Simulation summary

[r²SCAN] AuPd₅Mn₂ (space group Pbam): states at the Fermi level per eV per atom of its element (Mn 3d) = 0.20, states at the Fermi level per eV per atom of its element (Pd 4d) = 0.64, states at the Fermi level per eV per atom of its element (Au 5d) = 0.20
[r²SCAN+U] MoW₃Tl₂O₁₂ (space group C2/m): effective density of valence states at 300 K = 2.6e+19 per cm³, distance to the next valence band of its spin = 0.16 eV, distance to the valence top of the other spin = 1.98 eV